First-principles data

compound	symmetry	system	functional	remark	result
Mg3Nb6O11	P-3m1	start: r²SCAN	GW (G0W0 from r²SCAN)	-	computed bandgap 1.2 eV
LaHo3S6	P21/m	-	r²SCAN	-	shear modulus G 37.0 GPa; Young's modulus 95.9 GPa; Poisson's ratio σ 0.29; D_calc 5.78 g/cc; bulk modulus (K) 77.2 GPa; Ranganathan–Ostoja-Starzewski anisotropy index 0.22
(112̄0) BaCuZn₂ surface	R3̄m	8.5 Å thick film	SOGGA	-	near-Fermi-level density of states (DOS, window half-width ≈ 0.2 eV) 0.704 states/eV per atom
Zr₇AlN₂	Fm3̄m	-	PET-MAD-S 1.6 (machine-learned potential)	-	lowest optical phonon frequency at Γ (imaginary shown as negative) 60.52 1/cm
Y₄Mg₅Ni₂	P2/m	-	r²SCAN	-	density of states at the Fermi level 0.70 per eV per atom
V₂MoS₈	Cmm2	P = 1.5 GPa	OFR2	-	near-Fermi-level density of states (DOS, window half-width ≈ 0.4 eV) 0.351 states/eV per atom
NiPdBi₂	P3̄m1	-	r²SCAN	-	3d orbital population per Ni atom (occupied states) 8.9; occupied Ni 3d band center relative to the Fermi level -1.69 eV; 4d orbital population per Pd atom (occupied states) 9.3; occupied Pd 4d band center relative to the Fermi level -3.19 eV; 6s orbital population per Bi atom (occupied states) 1.8; occupied Bi 6s band center relative to the Fermi level -11.16 eV
TlCd₂MnBr₈	P1̄	-	r²SCAN+U+rVV10	-	ΔEf -0.9 eV per atom
BaGa₂Se₄	Cccm	under biaxial strain of +1.5% in the (010) plane	r²SCAN	-	longest Ba–neighbour distance in the first coordination sphere 3.427 Å; strain along the (010) plane normal -1.074 %
gamma′-Fe₄N	Pm3̄m	double counting: fixed, bands: r2scan, kelvin: 600	r²SCAN+DMFT at 600 K with a fixed double counting, paramagnetic	-	charge gap of the paramagnetic DMFT solution 0.0 eV; largest screened local moment along one axis from paramagnetic DMFT 2.64 Bohr magnetons; maximum DMFT instantaneous local moment √⟨m_z²⟩ 2.85 Bohr magnetons
non-crystalline (SnO₂)₀.₅₅₈(ZnO)₀.₂₃₂(SiO₂)₀.₁₅₈(In₂O₃)₀.₀₅₃	-	-	r²SCAN+rVV10	a learned potential made the glass	harmonic phonon specific heat at 100 K 0.177 J/g·K; harmonic phonon specific heat at 150 K 0.261 J/g·K; harmonic phonon specific heat at 200 K 0.328 J/g·K; harmonic phonon specific heat at 250 K 0.378 J/g·K; harmonic phonon specific heat at room temperature 0.416 J/g·K; harmonic phonon specific heat at 400 K 0.466 J/g·K
Al4Si	I4/m	(100) surface, 12.5 Å film	DFT-LDA	-	near-Fermi-level density of states (DOS, window half-width ≈ 0.2 eV) 0.397 states/eV per atom